Simulation summary

Task: estimate the GGA-PBEsol result for TiIn2 (Cmmm).
Answer: cell volume 237.0 Å³ and number of formula units Z 4

Task: estimate the r²SCAN result for Cs4LiMgFe2(CN)12 (R-3m).
Answer: unit cell volume (hexagonal axes, 96 atoms) 1719 Å³

Task: estimate the r²SCAN result for CsMo2SbO8 (Pcc2).
Answer: unit cell volume 415.2 Å³ and number of formula units Z 2

Task: estimate the r2SCAN+rVV10 result for C22H16Cl2CuN8O8 (P-1).
Answer: volume of the unit cell (Z = 1) 578.6 Å³

Task: estimate the GGA-PBEsol result for Mo4W5 (P-3m1).
Answer: unit-cell volume 139.7 Å³ and number of formula units Z 1

Q: What does MACE-MPA-0+D3(BJ) (machine-learned potential) give for Li2SnO3 (lithium stannate) (Cmc2_1)?
A: The unit cell volume (Z = 4) is 286.0 Å³.

Task: estimate the r²SCAN result for TaPd2Cu (P4/mmm).
Answer: cell volume V (4 atoms) 58.94 Å³

Q: What does HSEsol give for CaPtO3 (Cmcm)?
A: The conventional cell volume is 220.8 Å³, the number of formula units Z is 4 and the volume per atom is 11.04 Å³.

Q: What does r2SCAN+U+rVV10 give for ZrVI6 (P-31m)?
A: The conventional cell volume is 302.2 Å³ and the number of atoms in the cell is 8.

Q: What does GGA-PBE give for AlB2-type scandium diboride?
A: The unit cell volume (3 atoms) is 30.14 Å³.

Q: What does PBE+D3(BJ) give for MoAsF (R3m)?
A: The cell volume V (hexagonal axes) is 143.6 Å³ and the number of atoms in the cell is 9.

Task: estimate the r²SCAN result for LiMnTe2 (P3m1).
Answer: unit cell volume (4 atoms) 121.9 Å³ and volume per atom 30.47 Å³

Task: estimate the MACE-MPA-0 (machine-learned potential) result for MgLa3Fe (Pm-3m).
Answer: volume of the unit cell (Z = 1) 155.6 Å³

Task: estimate the r²SCAN result for Sn5TeS4 (Pnma).
Answer: cell volume 1101 Å³ and number of formula units Z 4

Task: estimate the BEEF-vdW result for LaBiRuAlO6 (R3).
Answer: volume of the unit cell (hexagonal axes) 362.7 Å³ and number of atoms in the cell 30

Task: estimate the HSE06 result for CsRhS2 (R-3m).
Answer: unit cell volume (hexagonal axes) 265.9 Å³, number of atoms in the cell 12 and volume per atom 22.16 Å³

Task: estimate the r²SCAN result for RbSnP (P6_3mc).
Answer: unit-cell volume 189.3 Å³ and number of atoms in the cell 6

Q: What does GGA-PBEsol give for In4NSb3 (P-4m2)?
A: The unit cell volume is 229.3 Å³ and the number of atoms in the cell is 8.

Task: estimate the revTPSS result for NbOsSb (F-43m).
Answer: volume of the unit cell 235.9 Å³ and number of formula units Z 4

Q: What does r2SCAN+D3(BJ) give for ZrW2O8 (P-3m1)?
A: The unit-cell volume (11 atoms) is 176.1 Å³.

Q: What does SevenNet-l3i5 (machine-learned potential) give for Au3TaSe3S (R3m)?
A: The unit cell volume (hexagonal axes) is 729.8 Å³, the number of atoms in the cell is 24 and the volume per atom is 30.41 Å³.

Q: What does r²SCAN give for KBa2AgBr6 (R3)?
A: The unit cell volume (hexagonal axes, Z = 3) is 1151 Å³ and the volume per atom is 38.37 Å³.

Q: What does PET-OMat-S (machine-learned potential) give for Sn4PbSi3 (Pmm2)?
A: The volume of the conventional unit cell (Z = 1) is 244.6 Å³.

Q: What does GGA-PBEsol give for ZrTaAl (P6_3/mmc)?
A: The cell volume V (Z = 2) is 109.2 Å³.

Q: What does LAK give for YAl2Ge2 (P-3m1)?
A: The volume of the unit cell (5 atoms) is 106.2 Å³.

Q: What does HSE06 give for Hf3Sc3Ru4Ir2 (P4/mmm)?
A: The volume of the conventional unit cell is 199.3 Å³, the number of formula units Z is 1 and the volume per atom is 16.61 Å³.

Q: What does LDA give for RuCu3 (Pmmm)?
A: The volume of the unit cell (4 atoms) is 46.42 Å³.

Task: estimate the GGA-PBEsol result for Sn (Fm-3m).
Answer: unit-cell volume 106.4 Å³, number of atoms in the cell 4 and volume per atom 26.60 Å³

Q: What does r2SCAN+rVV10 give for Sc3Ta3Os8Sn2 (Pm-3m)?
A: The conventional cell volume is 256.6 Å³ and the number of atoms in the cell is 16.

Task: estimate the GGA-PBE result for inverse Heusler Fe2NiGa.
Answer: unit cell volume (Z = 4) 190.7 Å³

Q: What does MACE-MPA-0 (machine-learned potential) give for Sc2WN2O2 (P-6m2)?
A: The cell volume (Z = 1) is 87.28 Å³ and the volume per atom is 12.47 Å³.

Q: What does r²SCAN give for Cr2PoTe2 (P-1)?
A: The conventional cell volume is 265.9 Å³ and the number of atoms in the cell is 10.